First-principles data

Task: estimate the r2SCAN result for Nd3UO6Cl3 (P63/m) (at 600 K).
Answer: heat-carrier mean free path (median) 4.7 nm, median speed of heat-carrying phonons 2.3 km/s and median lifetime of heat-carrying phonons 2.3 ps

Task: estimate the r2SCAN+U result for BaCoOsO<sub>6</sub> (P312) (evaluated at temperature T = 300 K).
Answer: heat-carrier mean free path (median) 22 nm, median speed of heat-carrying phonons 2.5 km/s and median lifetime of heat-carrying phonons 9.0 ps

Task: estimate the r2SCAN result for InNbO<sub>4</sub> (indium orthoniobate) (C2/m) (evaluated at temperature T = 600 K).
Answer: heat-carrier mean free path (median) 13 nm, median speed of heat-carrying phonons 2.9 km/s and median lifetime of heat-carrying phonons 3.4 ps

Q: What does r2SCAN+rVV10 give for 2H-molybdenum(IV) sulfide (P6<sub>3</sub>/mmc) (evaluated at temperature T = 600 K)?
A: The heat-carrier mean free path (median) is 70 nm, the median speed of heat-carrying phonons is 3.8 km/s and the median lifetime of heat-carrying phonons is 14 ps.

Q: What does r2SCAN give for BiBO<sub>3</sub> (bismuth orthoborate) (P2<sub>1</sub>/c) (evaluated at temperature T = 300 K)?
A: The heat-carrier mean free path (median) is 11 nm, the median speed of heat-carrying phonons is 1.9 km/s and the median lifetime of heat-carrying phonons is 6.3 ps.

Task: estimate the r2SCAN+U result for CsNiF3 (R-3m) (at 300 K).
Answer: heat-carrier mean free path (median) 22 nm, median speed of heat-carrying phonons 2.0 km/s and median lifetime of heat-carrying phonons 11 ps

Task: estimate the r2SCAN+U result for MnAl<sub>2</sub>AsO<sub>8</sub> (Cmmm) (evaluated at temperature T = 300 K).
Answer: heat-carrier mean free path (median) 64 nm, median speed of heat-carrying phonons 4.8 km/s and median lifetime of heat-carrying phonons 12 ps

Task: estimate the r2SCAN result for collinsite (Ca<sub>2</sub>Mg(PO<sub>4</sub>)<sub>2</sub>·2H<sub>2</sub>O) (evaluated at temperature T = 300 K).
Answer: heat-carrier mean free path (median) 15 nm, median speed of heat-carrying phonons 3.7 km/s and median lifetime of heat-carrying phonons 4.0 ps